compound, space group, case, measured, method, remark, result
C5H5NTe3, "P-1, no. 2", -, -, rVV10, -, volume per atom 15.1 A^3/atom
LiFeCr4O8, F-43m, at 300 K, -, r2SCAN+U, -, 3rd-order/2nd-order force ratio in percent for thermal displacements with classical statistics 15; percent of heat-carrying phonon scattering due to four-phonon processes 4; off-diagonal contribution to lattice thermal conductivity in percent 1
BaSr2Ge4 (barium strontium germanide), "Immm, no. 71", -, -, r2SCAN, -, modulus of rigidity (G) 30.7 GPa; Young's modulus 74.3 GPa; Poisson's ratio ν 0.21; mass per unit volume 5.04 g/cm3; K 42.6 GPa; universal elastic anisotropy index 0.18
C10H8N2O4S, "P-1, no. 2", -, -, r2SCAN+rVV10 shifted to the HSE06 gap, -, static refractive index n(0) 1.87; high-frequency relative permittivity 3.51; index of refraction n for 589 nm light 1.98; zero-frequency electronic birefringence Δn(0) 0.637; optical anisotropy Δn (589 nm) 0.799; νd 8.5
La3NiAlS7, P63, at 600 K, -, r2SCAN, -, 50% quantile of the κL-weighted phonon frequency distribution for a 100 nm grain size 38 cm-1; 90% quantile of the κL-weighted phonon frequency distribution for a 100 nm grain size 103 cm-1
Zn2SSe, "Cm, no. 8", uniaxial strain ε = +1% along [100], -, r2SCAN, -, hole conductivity effective mass (directional harmonic mean) 0.424 m0; total energy per atom referenced to zero strain 0.610 meV/atom; uniaxial tensile stress (negative in compression) 0.894 GPa
β-Ga2O3, "C2/m, no. 12", Ge–C complex (Ge_Ga–C_O), -, HSE06, -, (+1/0) level relative to the valence band maximum 3.07 eV; (+1/0) level's depth below the conduction band minimum 1.12 eV; (0/-1) level relative to the valence band maximum 3.41 eV; (0/-1) level's depth below the conduction band minimum 0.78 eV
Sr2NiRhO6, P21/c, -, -, r2SCAN+U shifted to the HSE06 gap, -, theoretical excess of the optical onset over the energy gap 0.08 eV; direct absorption onset at α = 10 μm⁻¹ 1.49 eV; direct contribution to the absorption coefficient at 589 nm 44 per μm; ideal solar cell efficiency for a 0.5 μm thick absorber with direct absorption only 31.2 %
GaNbO4, P2/c, -, -, vdW-DF2, -, theoretical energy band gap 2.80 eV
CuInGa4Te8, P-42m, -, -, r2SCAN+rVV10, -, electron effective mass in the ab plane 0.23 m0; me*[001] 0.25 m0
Ba2MnPtO6 (barium manganese platinum oxide), "P-3m1, no. 164", -, -, r2SCAN+U and HSE06, has imaginary modes, high-frequency relative permittivity 4.57; refractive index n 2.14; optical anisotropy Δn 0.533; reflectance in the transparent region below the gap 0.131; electronic polarisability 18.8 Å³ per formula unit; highest LO frequency of the IR-active modes 650 cm-1
Er2Ti2O7 pyrochlore, -, -, -, HSE06, 4f moments left out, total magnetic moment per atom 0.00 μB/atom
VPd6Sb (vanadium palladium antimonide), "Fm-3m, no. 225", -, -, r2SCAN, -, volume per atom 15.5 A^3/atom
Ba6AsP3, "R3, no. 146", -, -, HSE06 + SOC, -, intrinsic Seebeck coefficient at 900 K -662 uV/K
AgMnAsS3, P4322, -, -, r2SCAN, -, energy above the convex hull 21 meV/atom; cohesive energy (E_coh) 3.44 eV per atom; mass per unit volume 4.66 g/cm3
HfN, P63/mmc, -, -, r2SCAN, -, density of electronic states g(E) within roughly 0.4 eV on either side of the Fermi level 0.225 states/eV per atom
C2H7ClN4O4S, P-1, -, -, MACE-MPA-0+D3(BJ) (machine-learned potential), -, E_form -0.42 eV per atom
Ca12Al14O33, I-4, on the r2SCAN structure, "Ca12Al14O33 (I-43d): optical gap = 5.0 eV (approximate value, undoped insulating)", HISS, -, theoretical direct gap Eg^dir 3.78 eV
Pr4O4(PO4)Cl, "Pmn21, no. 31", -, -, r2SCAN, -, electron density-of-states effective mass 3.0 m0; 300 K effective density of conduction-band states NC 1.3e+20 per cm³; energy distance from the lowest conduction band to the next 0.10 eV; hole effective mass 3.0 m0; hole DOS effective mass 7.1 m0; NV (300 K) 4.7e+20 per cm³
MgHgSn2As4, I-4, "O on As's site, in the growth that favours it most", -, r2SCAN+rVV10 with HSE06 band edges, -, defect formation energy of the +1 charge state for EF at the valence band edge 2.46 eV; defect formation energy of the 0 charge state for EF at the valence band edge 2.91 eV; defect formation energy of the -1 charge state for EF at the valence band edge 3.84 eV
C31H26N2O4S2, "P1, no. 1", -, -, r2SCAN+rVV10 shifted to the HSE06 gap, -, static refractive index n(0) 1.97; high-frequency relative permittivity 3.90; zero-frequency electronic birefringence Δn(0) 0.370; optical anisotropy Δn (589 nm) 1.476; direct absorption onset at α = 1 μm⁻¹ 1.71 eV; theoretical excess of the optical onset over the energy gap 0.01 eV
CaInSe2, P4/mmm, -, -, r2SCAN+rVV10, -, minimum calcium–selenium bond distance d_min 2.93 Å; minimum indium–selenium bond distance d_min 2.93 Å
HfMn2Ni9, P4/mmm, +1.5% uniaxial strain along [100], -, PBEsol, -, density of electronic states g(E) within roughly 0.4 eV on either side of the Fermi level 0.958 states/eV per atom; near-EF spin polarization 15.25 %; max. atomic spin moment ms 3.170 μ_B; total energy per atom referenced to zero strain 1.369 meV/atom; uniaxial tensile stress (negative in compression) 2.599 GPa
GeSb, "C2/m, no. 12", 300 K, -, r2SCAN+rVV10, -, 3rd-order/2nd-order force ratio in percent for thermal displacements with classical statistics 16; percent of heat-carrying phonon scattering due to four-phonon processes 7; off-diagonal contribution to lattice thermal conductivity in percent 1